(10-10) Co1 Nb1 surface in No. 194, 8.6 Å thick layer; r2SCAN; workfunction 4.36 eV
Ge1 Mn1 Ti1 in No. 189, point defect $\mathrm{V_{Mn}}$[0], Mn-rich growth conditions; r2SCAN; formation energy before geometry optimization 1.80 eV; change in net magnetisation -4.6 Bohr magnetons
ordered Ga$_{0.5}$Al$_{0.5}$As in No. 26; LDA; volume per atom 22.3 A^3/atom
rock-salt ThC in Fm-3m; r2SCAN; ΔH$_f$ -0.41 eV/atom [lab value: formation enthalpy = -29.6 kcal/mol (298.15 K, combustion calorimetry)]
Mo1 Nb5 in No. 65; r2SCAN; ε$_2$^inter(0.5 eV) 97; ε$_2$^inter(0.75 eV) 31; ε$_2$^inter(1 eV) 19; ε$_2$^inter(1.25 eV) 18; ε$_2$^inter(1.5 eV) 19; ε$_2$^inter(2 eV) 23
Cl8 Cu1 Na1 Sc2 in No. 2; r²SCAN+rVV10; electron effective mass along [001] 0.73 m_e; effective electron mass at 5° to the [1−10] direction 8.9 m_e
Bi4VTe7 in P-3m1; r²SCAN+rVV10; E$_{hull}$ 23 meV per atom; cohesive energy 3.03 eV/atom; crystal density 7.46 g/cm³; ΔE$_f$ with SOC -0.241 eV/atom
D022 TaNi3 in I4/mmm, +2.4% biaxial strain in the (100) plane; EAM (force field) (remark: without LO-TO splitting); maximum zone-center phonon frequency (no LO-TO splitting) 280 cm^-1
O-W glass (25 at.% W, balance O), point defect $\mathrm{Zr_{W}}$; HSE06 (remark: this method missed its lab check; a learned potential made the glass; only 3 of 6 sites gave a value); SD of vertical charge transition level from E$_{VBM}$ across defect sites (q: -2 → -1) 0.40 eV
Ba2Cu2In in Cmmm; r2SCAN; bare conduction-electron plasma energy E$_p$ 4.05 eV; minimum Drude plasma frequency over polarization directions 3.25 eV; lowest plasmon energy 8.74 eV; Q$_{LSP}$ (−ε′/ε″) at 633 nm 0.35; fraction of incident sunlight absorbed by an opaque specimen 40 %; luminous transmittance of a 10 nm thick film 36 %
VN(100) [Fm-3m]/NbP(001) [I4$_1$md]; r²SCAN+rVV10; shortest interatomic distance across the interface 2.10 angstrom
Ag3 Mg1 Sc2 in No. 123; r2SCAN; bare conduction-electron plasma energy E$_p$ 5.15 eV; lowest plasmon energy 10.92 eV; Q$_{LSP}$ (−ε′/ε″) at 633 nm 0.34; fraction of incident sunlight absorbed by an opaque specimen 37 %; luminous transmittance of a 10 nm thick film 36 %; hyperbolic spectral bandwidth Δ(ħω) 0.00 eV
C3 Se2 Y6 in No. 12; r2SCAN; ΔH$_f$ -1.14 eV/atom
Cd3ZnS3Te in P3m1, +3% biaxial strain in the (0001) plane; HSE06; calculated band gap 0.79 eV
LaMg$_3$(100) [Fm-3m]/ZnWO$_4$(110) [P2/c]; r²SCAN+rVV10 (remark: this method failed a lab check: work of separation); ideal work of separation (W$_{sep}$) 2.32 J/m^2
beta-PbO2 in P42/mnm, +0.75% uniaxial strain along [100]; r2SCAN; lowest zone-center optical phonon frequency (negative if imaginary) 48.05 cm^-1
C2 I2 O2 Re1 in No. 148; r²SCAN+rVV10; maximum sphere-projected spin moment 1.97 Bohr magnetons
ordered Zn$_{0.5}$Cd$_{0.5}$SnP$_{1.5}$Sb$_{0.5}$ in No. 1; PET-OMAD-S (machine-learned potential); lowest zone-center optical phonon frequency (negative if imaginary) 54.23 cm^-1
In3Al2BP6 in P3m1, at 6 GPa; HSE06; calculated band gap 0.64 eV
Au2 Hg3 Sc3 in No. 189; r2SCAN; C$_{abs}$/V of a small sphere in water (400–700 nm) 19 μm²/μm³; C$_{abs}$/V of a small sphere in water (700–1350 nm) 5.1 μm²/μm³
Cs1 Gd1 Se2 in No. 166; r²SCAN+rVV10; normalized first moment of the occupied Se 4p projected density of states about the VBM -1.39 eV
Li3HoSb2 in P-3m1, interstitial H; HSE06 (remark: 4f levels left out); acceptor level (-/0) above E$_v$ 0.00 eV; acceptor level (-/0) below E$_c$ 0.14 eV
Cd1 Cu2 Ge1 Se1 Te3 in No. 8; r²SCAN+rVV10; crystal density 6.00 g/cm³; energy above the convex hull of competing phases 25 meV per atom; cohesive energy 3.22 eV/atom
PdS2 on MgAl2Se4; r²SCAN+rVV10 with HSE06 band edges (remark: this method failed a lab check: barrier for holes); valence band discontinuity ΔE$_v$ (positive if higher in MgAl$_2$Se$_4$) 0.805 eV